Simulation summary

Q: What does DFT (r2SCAN) give for the Nb₃In/Ge(110) interface?
A: The interface energy is 0.49 J/m².

Q: What does DFT (r2SCAN) give for V3Pt on ZnO(000-1)?
A: The interface energy is -1.27 J/m².

Task: estimate the DFT (r2SCAN) result for the NiBi₂/GaN(0001) interface.
Answer: interface energy 1.43 J/m²

Task: estimate the DFT (r2SCAN) result for ScPt on SiGe(001).
Answer: interface energy 0.50 J/m²